r2SCAN gives amorphous La0.84Al0.16O1.5 (remark: a learned potential made the glass) a static relative permittivity εr of 22.913.
r2SCAN predicts that a-HfO2-TiO2-La2O3 (35.3 mol% TiO2 and 7 mol% La2O3, balance HfO2) (remark: a learned potential made the glass) has a static relative permittivity εr of 23.007.
r2SCAN gives amorphous Al68Mg32 oxynitride with 17% N (remark: a learned potential made the glass) a static relative permittivity εr of 8.796.
r2SCAN predicts that amorphous Si43Te32S25 (remark: a learned potential made the glass) has a static relative permittivity εr of 8.629.
r2SCAN gives amorphous La73Hf27 oxynitride with 6% N (remark: a learned potential made the glass) a static relative permittivity εr of 24.2.
r2SCAN gives amorphous Si23Te77 (remark: a learned potential made the glass) a static relative permittivity εr of 16.881.
r2SCAN gives amorphous As0.3Se0.7 (remark: a learned potential made the glass) a static relative permittivity εr of 9.502.
r2SCAN gives amorphous Zn0.57Mg0.17Ga0.16In0.1O1.13 (remark: a learned potential made the glass) a static relative permittivity εr of 12.285.